DFT results

Sr₂Te₇O₁₆(21̄1̄1) surface (space group P3, trigonal) / DFT (r2SCAN) (remark: perhaps lowered by a distortion) / surface energy: 0.17 J/m²
CuRhTa (space group Imm2, orthorhombic) / DFT (r2SCAN) / wavelength (dip in reflectance): 550 nm / reflectance (dip in reflectance): 50 %
In₂Co₂Y₂C (space group C2/m, monoclinic) / DFT (r2SCAN) / states at the Fermi level: 0.46 per eV per atom
Ba3Sr3NbO8 (space group R-3m), at 300 K / DFT (r2SCAN) / frequency below which heat is carried (50%): 50 cm-1 / frequency below which heat is carried (90%): 272 cm-1
Ag3Ru4 (space group R-3m) / DFT (PBEsol) / density of states within about 0.2 eV of the Fermi level: 0.983 states/eV per atom
SnPb₅Se₆ (space group C2/m, monoclinic) / r2SCAN+rVV10 / energy above hull: 10 meV/atom / cohesive energy: 3.56 eV/atom / density: 7.88 g/cm³ / formation energy with spin-orbit coupling: -0.541 eV/atom
PuDySr₂O₆ (space group P2₁/c, monoclinic) / r2SCAN+U (remark: 4f levels left out) / energy above hull: 0.0 meV/atom / density: 7.41 g/cm³ / net moment without 4f moments: 0.00 μB per formula unit
Sc2ZnGe2 (space group P4/mbm) / DFT (r2SCAN) / bulk modulus: 95 GPa
orthorhombic perovskite IrCaO₃ / DFT (r2SCAN) / formation energy: -1.86 eV per atom
In₅CuSe₄S₄ (space group P4̄2m, tetragonal) / r2SCAN+rVV10 / distance to the next valence band: 0.00 eV
Mn₃LiF₇ (space group Cmcm, orthorhombic) / r2SCAN+U / volume: 11.6 Å³ per atom
barium metaniobate (010) [C222₁]/scandium(III) sulfide (001) [Fddd] heterostructure / r2SCAN+rVV10 with HSE06 band edges / valence offset (film less substrate): -2.78 eV / conduction offset (film less substrate): -0.37 eV
CuRh₃Zr₈ (space group P4/mmm, tetragonal) / DFT (r2SCAN) / plasma frequency: 3.37 eV / rms Fermi velocity: 3.63 ×10⁵ m/s / resistivity times mean free path: 16.9 ×10⁻¹⁶ Ω m² / lowest plasma frequency: 2.17 eV / highest plasma frequency: 3.84 eV / resistivity times mean free path along best axis: 13.2 ×10⁻¹⁶ Ω m²
La4SbSeS2 (space group P2/m) / r2SCAN+rVV10 / mean Bader basin volume (La): 23.4 Å³ / mean Bader basin volume (Sb): 40.9 Å³ / mean Bader basin volume (Se): 33.7 Å³ / mean Bader basin volume (S): 29.0 Å³
PaInTl₂S₄ (space group P2/m, monoclinic) / r2SCAN+rVV10 shifted to the HSE06 gap / calculated onset above band gap: 0.68 eV / onset of direct absorption at 10 per μm: 2.09 eV / direct absorption at 589 nm: 10 per μm / efficiency of an ideal solar cell 0.5 μm thick by direct absorption: 10.3 %
Al4BAs5 (space group R3m) / DFT (PBEsol) / formation energy: -0.22 eV per atom